DFT results

With r2SCAN meta-GGA, we obtain for TbCoGe2 (Cmcm) a cell volume of 280.2 Å³, a number of formula units Z of 4 and a volume per atom of 17.51 Å³.
Calculations on cristobalite-type GeO2 (P41212, no. 92) with r2SCAN meta-GGA yield a cell volume (Z = 4) of 176.2 Å³.